Simulation summary

Task: estimate the r2SCAN result for the (110) Ge1 Si1 Ti1 surface [Cmcm] (outermost layer Ti, subsurface Si).
Answer: displacement of surface titanium atoms away from the middle of the slab -0.26 angstrom

Task: estimate the r²SCAN+U result for the (110) surface of magnesium vanadium oxide (MgV2O4) [I41/a] (outermost layer a half layer of Mg, subsurface V2O4, pattern: 2 of 2 that end so).
Answer: displacement of surface magnesium atoms away from the middle of the slab -0.89 angstrom

Q: What does r2SCAN give for the (01-12) B2 S4 Sr1 surface [R-3] (outermost layer S, subsurface SrB)?
A: The displacement of surface sulfur atoms away from the middle of the slab is 0.05 angstrom.

Q: What does r²SCAN+U+rVV10 give for the (010) Bi2 Co1 O7 S1 surface [Pbcm] (outermost layer a half layer of O, subsurface Co)?
A: The displacement of surface oxygen atoms away from the middle of the slab is -0.14 angstrom.

Q: What does r2SCAN give for the (010) ordered Ba0.75Ca0.25O surface [Amm2] (outermost layer a half layer of Ba, subsurface O)?
A: The displacement of surface barium atoms away from the middle of the slab is -0.26 angstrom.

Q: What does r2SCAN give for the (11-1) surface of rubidium zirconium molybdenum oxide (Rb8ZrMo6O24) [C2/m] (outermost layer a half layer of O, subsurface O)?
A: The displacement of surface oxygen atoms away from the middle of the slab is -0.08 angstrom.

Q: What does r2SCAN give for the (10-11) surface of yttrium gold aluminum silicide (Y2AuAl6Si4) [R-3m] (outermost layer Y, subsurface Al)?
A: The displacement of surface yttrium atoms away from the middle of the slab is -0.34 angstrom.

Q: What does r2SCAN give for the (114) surface of copper silicide (Cu3Si) [I4/mmm] (outermost layer Cu3Si, subsurface Cu3Si)?
A: The displacement of surface silicon atoms away from the middle of the slab is 0.05 angstrom and the displacement of surface copper atoms away from the middle of the slab is 0.00 angstrom.

Task: estimate the r²SCAN+U result for the (010) surface of YMoO4 [C2/c] (ending in 2 O over Y).
Answer: displacement of surface oxygen atoms away from the middle of the slab -0.01 angstrom

Q: What does r²SCAN+rVV10 give for the (20-1) C6H2Cl3OTl surface [C2/c] (outermost layer Cl, subsurface TlHOCl)?
A: The displacement of surface chlorine atoms away from the middle of the slab is -0.06 angstrom.

Q: What does r2SCAN give for the (101) surface of Ca4FeN4 [Ibca] (ending in half a plane of N over CaN)?
A: The displacement of surface nitrogen atoms away from the middle of the slab is 0.06 angstrom.

Task: estimate the r2SCAN result for the (101) As1 F1 Mn1 Sr1 surface [P4/nmm] (outermost layer Sr, subsurface MnF).
Answer: displacement of surface strontium atoms away from the middle of the slab -0.27 angstrom

Task: estimate the r2SCAN result for the (10-1) surface of tantalum antimonide (TaSb2) [C2/m] (outermost layer Sb, subsurface Sb and Ta).
Answer: displacement of surface antimony atoms away from the middle of the slab -0.07 angstrom

Q: What does r2SCAN give for the (010) surface of gadolinium titanium oxide (Gd2Ti2O7) [C2/m] (outermost layer Gd, subsurface 2 O)?
A: The displacement of surface gadolinium atoms away from the middle of the slab is -0.23 angstrom.

Q: What does r2SCAN give for the (0001) surface of lanthanum magnesium ruthenium oxide (La2MgRuO6) [R-3] (outermost layer a half layer of Mg, subsurface LaO3)?
A: The displacement of surface magnesium atoms away from the middle of the slab is -0.29 angstrom.

Q: What does r2SCAN give for the (102) surface of SrAu3Ga4 [P4/mmm] (ending in Ga over AuGa)?
A: The displacement of surface gallium atoms away from the middle of the slab is -0.02 angstrom.